DFT results

Ta$_{2}$Zr$_{3}$Al in R32; PET-OMat-S (machine-learned potential); unit cell volume (hexagonal axes): 364.1 Å³; number of atoms in the cell: 18; volume per atom: 20.23 Å³
CuAg$_{2}$InP$_{2}$O$_{8}$ in C2/m; r2SCAN; unit cell volume (28 atoms): 341.8 Å³
copper indium telluride (CuInTe$_{2}$) in R$\bar{3}$m; PET-MAD-S 1.6 (machine-learned potential); unit cell volume (hexagonal axes, Z = 3): 297.4 Å³
CoPtSi$_{4}$ in P4/mmm; PBE; unit cell volume: 86.79 Å³; number of formula units Z: 1
Rb2NbBr6 in Fm-3m; r2SCAN; unit cell volume: 1193 Å³; number of atoms in the cell: 36; volume per atom: 33.13 Å³
CsO$_{3}$Cl in P2$_{1}$/m; vdW-DF-C09 (remark: doubtful: it relaxed to a cell whose proportions differ from the given one's by over 8%); unit cell volume: 191.6 Å³; number of atoms in the cell: 10
cherepanovite (rhodium monoarsenide); SevenNet-l3i5 (machine-learned potential); unit cell volume: 128.3 Å³; number of atoms in the cell: 8
TaNb$_{3}$N$_{4}$ in P$\bar{6}$m2; r2SCAN; unit cell volume: 86.72 Å³; number of atoms in the cell: 8
Cd$_{3}$BiI$_{3}$ in Pm; HSE06; unit cell volume (7 atoms): 309.5 Å³
Sc$_{3}$IrGa$_{3}$Ge$_{2}$ in Ima2; r2SCAN; unit cell volume (Z = 4): 644.0 Å³
thulium(III) iodide (TmI$_{3}$) in C2/m; r²SCAN+rVV10; unit cell volume (Z = 4): 659.7 Å³
LiSi3P3 in Pmc21; r2SCAN; unit cell volume (Z = 2): 273.3 Å³; volume per atom: 19.52 Å³
PbCd$_{2}$HgSe$_{4}$ in C2; HSE06; unit cell volume: 507.1 Å³; number of atoms in the cell: 16
magnesia (MgO); PBEsol; unit cell volume: 74.60 Å³; number of formula units Z: 4
HfSc3N4 in Pm-3m; PET-MAD-S 1.6 (machine-learned potential); unit cell volume: 90.59 Å³; number of atoms in the cell: 8
Pb$_{3}$Si$_{3}$Ge$_{2}$ in Pmm2; r2SCAN; unit cell volume (8 atoms): 222.3 Å³
PbTiO3 in P4mm; PBEsol; unit cell volume (Z = 1): 62.62 Å³
WTiSi2 in R-3m; PBE; unit cell volume (hexagonal axes): 192.4 Å³; number of atoms in the cell: 12
Mn$_{2}$Pb$_{15}$Se$_{3}$ in R$\bar{3}$m; r²SCAN+rVV10; unit cell volume (hexagonal axes, 60 atoms): 1682 Å³
CsRbAlInO$_{4}$ in P2/m; PBEsol; unit cell volume: 116.4 Å³; number of atoms in the cell: 8
PdMg in P4/mmm; PET-OMAD-S (machine-learned potential); unit cell volume: 31.07 Å³; number of atoms in the cell: 2; volume per atom: 15.53 Å³
ZrTaB$_{2}$ in Amm2; r2SCAN; unit cell volume: 98.72 Å³; number of formula units Z: 2
TaN in P63/mmc; MACE-MPA-0 (machine-learned potential); unit cell volume: 43.42 Å³; number of formula units Z: 2
In$_{2}$TeSe in Cm; MACE-MPA-0+D3(BJ) (machine-learned potential); unit cell volume: 258.8 Å³; number of formula units Z: 2; volume per atom: 32.35 Å³